DFT results

La3Ge (I4/mmm) / BEEF-vdW / volume of the unit cell (8 atoms): 239.2 Å³
silver(I) telluride (Cmcm) / PET-OMAD-S (machine-learned potential) / volume of the unit cell: 299.6 Å³ / number of formula units Z: 4
Cd2Hg2MgZn3Se8 (Cm) / GGA-PBE / volume of the unit cell: 868.4 Å³ / number of formula units Z: 2 / volume per atom: 27.14 Å³
CoNiGeSi (Pmm2) / GGA-PBEsol / volume of the unit cell: 141.9 Å³ / number of atoms in the cell: 12
In4Sb3N (P-43m) / MACE-MPA-0 (machine-learned potential) / volume of the unit cell (Z = 1): 237.9 Å³ / volume per atom: 29.73 Å³
MnFe7N2 (I4/mmm) / GGA-PBEsol (remark: not the ground state; doubtful: two programs disagree under PBEsol) / volume of the unit cell (20 atoms): 202.3 Å³
Rb2LiRhCl6 (P-3m1) / GGA-PBEsol / volume of the unit cell (Z = 1): 250.5 Å³
KLi3Bi (P-3m1) / GGA-PBE / volume of the unit cell (Z = 2): 316.1 Å³
Zr3B2 (P4/mbm) / GGA-PBEsol / volume of the unit cell: 147.0 Å³ / number of formula units Z: 2 / volume per atom: 14.70 Å³
CGeSi3 (R3m) / GGA-PBEsol / volume of the unit cell (hexagonal axes): 487.5 Å³ / number of atoms in the cell: 30
Mg6CuGa (Amm2) / r²SCAN / volume of the unit cell: 309.7 Å³ / number of formula units Z: 2
Zr3WRu2Si3 (Amm2) / GGA-PBEsol / volume of the unit cell (18 atoms): 287.6 Å³
PSe2 (C2) / r²SCAN+D3(BJ) / volume of the unit cell (Z = 8): 630.3 Å³ / volume per atom: 26.26 Å³
NbWTe4 (P-6m2) / r²SCAN+rVV10 / volume of the unit cell (6 atoms): 158.9 Å³
RbLaTi2O6 (P4/mmm) / GGA-PBE / volume of the unit cell (Z = 1): 124.4 Å³
LuGeNO2 (Imma) / r²SCAN / volume of the unit cell: 211.2 Å³ / number of formula units Z: 4
Cd7S3Te4 (R3m) / GGA-PBEsol / volume of the unit cell (hexagonal axes): 1261 Å³ / number of formula units Z: 3
BaAcON (Pca2_1) / r²SCAN+rVV10 / volume of the unit cell: 390.7 Å³ / number of formula units Z: 4
BeCd3Te4 (Amm2) / r²SCAN / volume of the unit cell: 509.5 Å³ / number of formula units Z: 2
Zr2OSe3 (Ibam) / r²SCAN+rVV10 / volume of the unit cell: 451.2 Å³ / number of formula units Z: 4
LaMnO3 (P21/c) / r²SCAN+U / volume of the unit cell: 243.6 Å³ / number of formula units Z: 4
Al4AsN3 (P-43m) / GGA-PBEsol / volume of the unit cell: 104.2 Å³ / number of formula units Z: 1
MgC2 (C2/m) / LDA / volume of the unit cell (12 atoms): 139.1 Å³ / volume per atom: 11.59 Å³
SrNi2Ga2 (I4/mmm) / HSE (remark: doubtful: it relaxed to a cell whose proportions differ from the given one's by over 8%) / volume of the unit cell: 185.5 Å³ / number of atoms in the cell: 10